Cu2HgSiTe2S2 (space group C2), N on S's site
functional: r²SCAN with HSE06 band edges
acceptor ionization energy (-/0): 0.02 eV
trap depth Ec − Et (-/0): 0.99 eV

V2O5 (space group Pnma), interstitial V
functional: DFT-HSE06
remark: further charges may be stable
trap level Et − Ev (4+/5+): 1.33 eV
trap depth Ec − Et (4+/5+): 2.23 eV
trap level Et − Ev (3+/4+): 1.68 eV
trap depth Ec − Et (3+/4+): 1.88 eV
trap level Et − Ev (+/3+): 2.73 eV
trap depth Ec − Et (+/3+): 0.83 eV

Cd2TeSe (space group I-42d), V on Cd's site
functional: r²SCAN+rVV10 with HSE06 band edges
trap level Et − Ev (0/+): 1.06 eV
donor ionization energy (0/+): 0.41 eV

monoclinic RbHSO4 (space group Pc), Rb interstitial
functional: r²SCAN with HSE06 band edges
remark: further charges may be stable
trap level Et − Ev (0/+): 4.38 eV
donor ionization energy (0/+): 2.98 eV

triclinic InGa3O6 (space group P-1), Cl on the O site, 2i position, fractional coordinates 0.24, 0.32, 0.4
functional: DFT-HSE06
remark: further charges may be stable
trap level Et − Ev (0/+): 3.73 eV
donor ionization energy (0/+): 0.03 eV

monoclinic Ca6Bi2AsP (space group P21/c), As vacancy
functional: r²SCAN+rVV10 with HSE06 band edges
trap level Et − Ev (+/2+): 0.68 eV
trap depth Ec − Et (+/2+): 0.69 eV
trap level Et − Ev (0/+): 1.36 eV
donor ionization energy (0/+): 0.01 eV

a-Zr18.18Al18.18O63.64, interstitial N atom, ⟨…⟩ over sites
functional: DFT-r2SCAN
remark: the same calculation in HSE06 failed its lab check; a learned potential made the glass
trap level Et − Ev (0/+): 1.45 eV
acceptor ionization energy (-/0): 1.67 eV
trap level Et − Ev (2-/-): 2.53 eV
trap level Et − Ev (3-/2-): 2.01 eV
trap level Et − Ev (-/+): 1.56 eV
trap level Et − Ev (3-/-): 2.27 eV

orthorhombic SbAsSe3 (space group Pnma), As interstitial
functional: r²SCAN+rVV10 with HSE06 band edges
remark: further charges may be stable
trap level Et − Ev (+/3+): 0.80 eV
trap depth Ec − Et (+/3+): 0.13 eV

Bi2S6O21 (space group P-1), F on O's site, site 2i at 0.26 0.72 0.44
functional: r²SCAN with HSE06 band edges
acceptor ionization energy (-/0): 3.33 eV
trap depth Ec − Et (-/0): 2.62 eV

monoclinic Li3SbO4 (space group P2/c), Si on the Sb site
functional: r²SCAN with HSE06 band edges
trap level Et − Ev (0/+): 1.31 eV
donor ionization energy (0/+): 3.84 eV
acceptor ionization energy (-/0): 1.70 eV
trap depth Ec − Et (-/0): 3.45 eV

KCu2NbSe4 (space group Ama2), Nb on Cu's site, site 4b at 0.25 0.39 0.25
functional: r²SCAN+rVV10 with HSE06 band edges
trap level Et − Ev (+/2+): 0.17 eV
trap depth Ec − Et (+/2+): 2.04 eV
trap level Et − Ev (0/+): 0.95 eV
donor ionization energy (0/+): 1.26 eV
acceptor ionization energy (-/0): 1.81 eV
trap depth Ec − Et (-/0): 0.40 eV

ScAlO3 perovskite (space group Pnma), Eu on Sc's site
functional: DFT-HSE06
acceptor ionization energy (-/0): 4.65 eV
trap depth Ec − Et (-/0): 1.92 eV